Computed values

monoclinic Al2Ge3O9 (P2/m) | hybrid DFT (HSE06) | unit cell volume 147.7 Å³ | number of formula units Z 1 | volume per atom 10.55 Å³
hexagonal Co3La7 (P63mc) | DFT (r2SCAN) | volume of the unit cell (Z = 2) 544.7 Å³
monoclinic Pb5S6Sn (C2/m) | MACE-MPA-0 (machine-learned potential) | conventional cell volume (Z = 2) 645.3 Å³ | volume per atom 26.89 Å³
monoclinic As3Cd2SbSi2 (C2) | DFT (r2SCAN) | cell volume V 407.8 Å³ | number of formula units Z 2 | volume per atom 25.49 Å³
tetragonal HgLa2Te (I4/mmm) | r²SCAN+rVV10 | cell volume V 236.0 Å³ | number of atoms in the cell 8
tetragonal NTaTi (P4/nmm) | DFT (r2SCAN) | unit cell volume (Z = 2) 75.55 Å³
tetragonal Br4I2Na2Pd (I4/mmm) | DFT (LDA) | volume of the conventional unit cell (Z = 2) 521.9 Å³ | volume per atom 28.99 Å³
rhombohedral LuO2Sc (R-3m) | r²SCAN50 | cell volume (hexagonal axes, 12 atoms) 190.5 Å³
monoclinic AgMgO6Se2 (C2/m) | HSE12 | cell volume 296.7 Å³ | number of formula units Z 2
orthorhombic SSe5Te2Zn8 (F222) | DFT-PBEsol | volume of the unit cell 1230 Å³ | number of formula units Z 4 | volume per atom 19.22 Å³
trigonal Al2EuSi2 (P-3m1) | DFT-PBE | conventional cell volume 106.6 Å³ | number of formula units Z 1
Ba2CdAsBi (Cmc21) | PET-MAD-S 1.6+D3(BJ) (machine-learned potential) | unit cell volume 708.5 Å³ | number of formula units Z 4 | volume per atom 35.43 Å³
orthorhombic Cl6CrCsNi (Cmc21) | r²SCAN+rVV10 | volume of the conventional unit cell 909.0 Å³ | number of formula units Z 4
filled skutterudite Co4P12Yb | DFT (r2SCAN) | unit-cell volume 466.8 Å³ | number of atoms in the cell 34
In2MnF4 (I4/mmm) | DFT-PBEsol | unit cell volume 235.8 Å³ | number of formula units Z 2
rhombohedral CdPbSSe (R3m) | PET-OMat-S (machine-learned potential) | volume of the unit cell (hexagonal axes) 303.3 Å³ | number of atoms in the cell 12
V6Ga2CN (C2/m) | DFT-PBEsol | volume of the conventional unit cell (Z = 2) 234.1 Å³
orthorhombic Ru16Si15Ta (Pmmm) | DFT (r2SCAN) | conventional cell volume (32 atoms) 403.8 Å³
orthorhombic Al3Co2Cu3NiZn3 (Cmm2) | DFT (r2SCAN) | volume of the conventional unit cell 292.0 Å³ | number of formula units Z 2 | volume per atom 12.17 Å³
hexagonal GaNdZn (P63mc) | DFT-PBEsol | volume of the conventional unit cell (6 atoms) 126.1 Å³ | volume per atom 21.02 Å³
hexagonal GeO2Ti2 (P63/mmc) | DFT (r2SCAN) | conventional cell volume 127.0 Å³ | number of atoms in the cell 10
MgAg2TeSe4 (Imma) | PET-OMat-S (machine-learned potential) | unit cell volume (Z = 4) 730.5 Å³
NaBeP (P63/mmc) | PET-MAD-S 1.6+D3(BJ) (machine-learned potential) | unit-cell volume 98.60 Å³ | number of formula units Z 2
anti-CdI2-type disilver fluoride | DFT (LDA) | volume of the conventional unit cell 41.11 Å³ | number of formula units Z 1 | volume per atom 13.70 Å³
tetragonal InLaY2 (P4/mmm) | DFT (r2SCAN) | cell volume V 121.9 Å³ | number of atoms in the cell 4
CaWB3 (P21/m) | DFT (r2SCAN) | unit cell volume (10 atoms) 114.5 Å³ | volume per atom 11.45 Å³
AgCaYF6 (P3) | PET-MAD-S 1.6 (machine-learned potential) | unit cell volume 113.4 Å³ | number of atoms in the cell 9
tetragonal ordered Zr0.5Ti0.5Fe (P4/mmm) | PET-OMat-S (machine-learned potential) | conventional cell volume 57.59 Å³ | number of atoms in the cell 4
monoclinic Ba2IO5 (C2) | SevenNet-0 (machine-learned potential) | unit-cell volume (Z = 2) 347.5 Å³ | volume per atom 21.72 Å³
rhombohedral F6PbPd (R-3) | DFT (r2SCAN) | unit-cell volume (hexagonal axes, 24 atoms) 370.3 Å³ | volume per atom 15.43 Å³
rhombohedral Al2Mg3Se6 (R3) | DFT-PBEsol | unit cell volume (hexagonal axes) 860.0 Å³ | number of atoms in the cell 33
hexagonal Ba3Nb2O9Sr (P63/mmc) | DFT-PBE | conventional cell volume 510.5 Å³ | number of atoms in the cell 30 | volume per atom 17.02 Å³